TbCoSi3 in I4mm
functional: r2SCAN + spin-orbit coupling
remark: The undoped crystal's own electrons and holes change the coefficient by 10 μV/K or more up to 10²¹ per cm³ at 300 K, up to 10²¹ at 600 K and up to 10²¹ at 900 K, and the second set's often at heavier doping and lower temperature too. Those values, of which some even have their sign reversed, hang on the overlap, and on giving electrons and holes the same relaxation time
S_undoped(300 K): 1 μV K⁻¹
S_undoped(600 K): 0 μV K⁻¹
S_undoped(900 K): -1 μV K⁻¹

Hg2CdS3 in Cmc21
functional: HSE06 + spin-orbit coupling
intrinsic Seebeck coefficient along the a axis at 600 K: -658 μV K⁻¹
intrinsic Seebeck coefficient along the a axis at 900 K: -426 μV K⁻¹
intrinsic Seebeck coefficient along the b axis at 600 K: -654 μV K⁻¹
intrinsic Seebeck coefficient along the b axis at 900 K: -423 μV K⁻¹
Seebeck coefficient along c at zero doping and T = 600 K: -701 μV K⁻¹
Seebeck coefficient along c at zero doping and T = 900 K: -449 μV K⁻¹

Zr-Be compound Zr2Be17 in R-3m
functional: r2SCAN + spin-orbit coupling
remark: The undoped crystal's own electrons and holes change the coefficient by 10 μV/K or more up to 10²¹ per cm³ at 300 K, up to 10²¹ at 600 K and up to 10²¹ at 900 K, and the second set's often at heavier doping and lower temperature too. Those values hang on the overlap, and on giving electrons and holes the same relaxation time
S_undoped(300 K): 2 μV K⁻¹
S_undoped(600 K): 4 μV K⁻¹
S_undoped(900 K): 5 μV K⁻¹

cadmium selenide (CdSe) in P63mc
functional: r2SCAN + spin-orbit coupling
remark: The undoped crystal's own electrons and holes change the coefficient by 10 μV/K or more up to 10¹⁸ per cm³ at 900 K, and the second set's often at heavier doping and lower temperature too. Those values hang on the gap, and on giving electrons and holes the same relaxation time. r2SCAN usually makes a gap too narrow. HSE06 gives these bands a gap of 1.43 eV
intrinsic Seebeck coefficient along the a axis at 600 K: -664 μV K⁻¹
intrinsic Seebeck coefficient along the a axis at 900 K: -442 μV K⁻¹
Seebeck coefficient along c at zero doping and T = 600 K: -676 μV K⁻¹
Seebeck coefficient along c at zero doping and T = 900 K: -470 μV K⁻¹

Sr2ZnSbP in Cmc21
functional: r2SCAN + spin-orbit coupling
remark: The undoped crystal's own electrons and holes change the coefficient by 10 μV/K or more up to 10¹⁸ per cm³ at 600 K and up to 10¹⁹ at 900 K, and the second set's often at heavier doping and lower temperature too. Those values hang on the gap, and on giving electrons and holes the same relaxation time. r2SCAN usually makes a gap too narrow. HSE06 gives these bands a gap of 0.62 eV
Seebeck coefficient along c at zero doping and T = 300 K: -246 μV K⁻¹
Seebeck coefficient along c at zero doping and T = 600 K: -188 μV K⁻¹
Seebeck coefficient along c at zero doping and T = 900 K: -169 μV K⁻¹

BaLaAuSeS2 in Cmcm
functional: r2SCAN + spin-orbit coupling
intrinsic Seebeck coefficient along the a axis at 900 K: -414 μV K⁻¹
intrinsic Seebeck coefficient along the b axis at 900 K: -785 μV K⁻¹

SrCaZnP2 (strontium calcium zinc phosphide) in Cmc21
functional: HSE06 + spin-orbit coupling
intrinsic Seebeck coefficient along the a axis at 600 K: 323 μV K⁻¹
intrinsic Seebeck coefficient along the a axis at 900 K: 207 μV K⁻¹
intrinsic Seebeck coefficient along the b axis at 600 K: 632 μV K⁻¹
intrinsic Seebeck coefficient along the b axis at 900 K: 423 μV K⁻¹
Seebeck coefficient along c at zero doping and T = 600 K: -607 μV K⁻¹
Seebeck coefficient along c at zero doping and T = 900 K: -450 μV K⁻¹

Sc2OSe2 in C2/m
functional: r2SCAN + spin-orbit coupling
S_undoped(900 K): 88 μV K⁻¹

PdGeS in Pca21
functional: r2SCAN + spin-orbit coupling
remark: The undoped crystal's own electrons and holes change the coefficient by 10 μV/K or more up to 10¹⁸ per cm³ at 300 K, up to 10¹⁹ at 600 K and up to 10²⁰ at 900 K, and the second set's often at heavier doping and lower temperature too. Those values, of which some even have their sign reversed, hang on the gap, and on giving electrons and holes the same relaxation time. r2SCAN usually makes a gap too narrow. HSE06 gives these bands a gap of 0.46 eV
intrinsic Seebeck coefficient along the a axis at 300 K: -204 μV K⁻¹
intrinsic Seebeck coefficient along the a axis at 600 K: -130 μV K⁻¹
intrinsic Seebeck coefficient along the a axis at 900 K: -99 μV K⁻¹
intrinsic Seebeck coefficient along the b axis at 600 K: -27 μV K⁻¹
intrinsic Seebeck coefficient along the b axis at 900 K: -10 μV K⁻¹

SrGa2Te4 (strontium gallium telluride) in Cccm
functional: HSE06 + spin-orbit coupling
S_undoped(600 K): -306 μV K⁻¹
S_undoped(900 K): -246 μV K⁻¹

Ca3W2N6 (calcium tungsten nitride) in I4/mmm
functional: HSE06 + spin-orbit coupling
S_undoped(300 K): -2 μV K⁻¹
S_undoped(600 K): -2 μV K⁻¹
S_undoped(900 K): -3 μV K⁻¹

In4S3 (indium sulfide) in Pnnm
functional: HSE06 + spin-orbit coupling
S_undoped(600 K): -245 μV K⁻¹
S_undoped(900 K): -267 μV K⁻¹

In2Te2S in I41md
functional: HSE06 + spin-orbit coupling
intrinsic Seebeck coefficient along the a axis at 900 K: 348 μV K⁻¹
Seebeck coefficient along c at zero doping and T = 900 K: -892 μV K⁻¹

eta-Ta2N3
functional: r2SCAN + spin-orbit coupling
remark: The undoped crystal's own electrons and holes change the coefficient by 10 μV/K or more up to 10²¹ per cm³ at 300 K, up to 10²¹ at 600 K and up to 10²¹ at 900 K, and the second set's often at heavier doping and lower temperature too. Those values hang on the overlap, and on giving electrons and holes the same relaxation time. r2SCAN can close a real gap. HSE06 gives these bands no gap
intrinsic Seebeck coefficient along the a axis at 300 K: 0 μV K⁻¹
intrinsic Seebeck coefficient along the a axis at 600 K: -3 μV K⁻¹
intrinsic Seebeck coefficient along the a axis at 900 K: -6 μV K⁻¹
intrinsic Seebeck coefficient along the b axis at 300 K: 5 μV K⁻¹
intrinsic Seebeck coefficient along the b axis at 600 K: 11 μV K⁻¹
intrinsic Seebeck coefficient along the b axis at 900 K: 18 μV K⁻¹

Rh3InSnSe2 in R-3m
functional: HSE06 + spin-orbit coupling
S_undoped(300 K): -19 μV K⁻¹
S_undoped(600 K): -25 μV K⁻¹
S_undoped(900 K): -20 μV K⁻¹

Ba2Ca2BiPO in I4mm
functional: r2SCAN + spin-orbit coupling
remark: The undoped crystal's own electrons and holes change the coefficient by 10 μV/K or more up to 10¹⁸ per cm³ at 300 K, up to 10¹⁹ at 600 K and up to 10¹⁹ at 900 K, and the second set's often at heavier doping and lower temperature too. Those values hang on the gap, and on giving electrons and holes the same relaxation time. r2SCAN usually makes a gap too narrow. HSE06 gives these bands a gap of 0.37 eV
S_undoped(600 K): -9 μV K⁻¹
S_undoped(900 K): -7 μV K⁻¹

Cd5ZnO6 (cadmium zinc oxide) in C2/m
functional: r2SCAN + spin-orbit coupling
remark: The undoped crystal's own electrons and holes change the coefficient by 10 μV/K or more up to 10¹⁹ per cm³ at 300 K, up to 10²⁰ at 600 K and up to 10²⁰ at 900 K, and the second set's often at heavier doping and lower temperature too. Those values, of which some even have their sign reversed, hang on the gap, and on giving electrons and holes the same relaxation time. r2SCAN usually makes a gap too narrow. HSE06 gives these bands a gap of 1.02 eV
S_undoped(300 K): -179 μV K⁻¹
S_undoped(600 K): -81 μV K⁻¹
S_undoped(900 K): -60 μV K⁻¹

MgTa2N4 (magnesium tantalum nitride) in Cmcm
functional: r2SCAN + spin-orbit coupling
remark: The undoped crystal's own electrons and holes change the coefficient by 10 μV/K or more up to 10¹⁸ per cm³ at 900 K, and the second set's often at heavier doping and lower temperature too. Those values hang on the gap, and on giving electrons and holes the same relaxation time. r2SCAN usually makes a gap too narrow. HSE06 gives these bands a gap of 1.29 eV
S_undoped(600 K): 26 μV K⁻¹
S_undoped(900 K): -59 μV K⁻¹

Ba-Sn compound Ba3Sn2 in P43212
functional: HSE06 + spin-orbit coupling
S_undoped(600 K): -232 μV K⁻¹
S_undoped(900 K): -141 μV K⁻¹

Ag2SnTeSe2 in Cmc21
functional: r2SCAN + spin-orbit coupling
remark: The undoped crystal's own electrons and holes change the coefficient by 10 μV/K or more up to 10¹⁸ per cm³ at 300 K, up to 10¹⁹ at 600 K and up to 10²⁰ at 900 K, and the second set's often at heavier doping and lower temperature too. Those values, of which some even have their sign reversed, hang on the gap, and on giving electrons and holes the same relaxation time. r2SCAN usually makes a gap too narrow. HSE06 gives these bands a gap of 0.63 eV
S_undoped(300 K): -261 μV K⁻¹
S_undoped(600 K): -145 μV K⁻¹
S_undoped(900 K): -109 μV K⁻¹

DyCuW2O8 (dysprosium copper tungsten oxide) in P-1
functional: r2SCAN + spin-orbit coupling
remark: The undoped crystal's own electrons and holes change the coefficient by 10 μV/K or more up to 10¹⁸ per cm³ at 900 K, and the second set's often at heavier doping and lower temperature too. Those values hang on the gap, and on giving electrons and holes the same relaxation time. r2SCAN usually makes a gap too narrow. In the DFT code and without spin-orbit coupling, HSE06 gives these bands a gap of 2.37 eV
Seebeck coefficient S of the undoped material in its most conductive direction at 600 K: -544 μV K⁻¹
Seebeck coefficient S of the undoped material in its most conductive direction at 900 K: -411 μV K⁻¹
Seebeck coefficient S of the undoped material at 600 K along the axis of second-highest conductivity: -976 μV K⁻¹
Seebeck coefficient S of the undoped material at 900 K along the axis of second-highest conductivity: -698 μV K⁻¹
intrinsic Seebeck coefficient along the least conductive principal axis at 900 K: -109 μV K⁻¹

Cd4Te3S in Pmm2
functional: HSE06 + spin-orbit coupling
intrinsic Seebeck coefficient along the a axis at 600 K: -254 μV K⁻¹
intrinsic Seebeck coefficient along the a axis at 900 K: -194 μV K⁻¹
intrinsic Seebeck coefficient along the b axis at 600 K: -964 μV K⁻¹
intrinsic Seebeck coefficient along the b axis at 900 K: -647 μV K⁻¹
Seebeck coefficient along c at zero doping and T = 600 K: -765 μV K⁻¹
Seebeck coefficient along c at zero doping and T = 900 K: -505 μV K⁻¹

Li-Pr-Bi compound Li3PrBi2 in P-3m1
functional: r2SCAN + spin-orbit coupling
remark: The undoped crystal's own electrons and holes change the coefficient by 10 μV/K or more up to 10²⁰ per cm³ at 300 K, up to 10²⁰ at 600 K and up to 10²⁰ at 900 K, and the second set's often at heavier doping and lower temperature too. Those values, of which some even have their sign reversed, hang on the overlap, and on giving electrons and holes the same relaxation time. r2SCAN can close a real gap. In the DFT code and without spin-orbit coupling, HSE06 gives these bands no gap
intrinsic Seebeck coefficient along the a axis at 300 K: -20 μV K⁻¹
intrinsic Seebeck coefficient along the a axis at 600 K: -36 μV K⁻¹
intrinsic Seebeck coefficient along the a axis at 900 K: -43 μV K⁻¹
Seebeck coefficient along c at zero doping and T = 300 K: 3 μV K⁻¹
Seebeck coefficient along c at zero doping and T = 600 K: 13 μV K⁻¹
Seebeck coefficient along c at zero doping and T = 900 K: 28 μV K⁻¹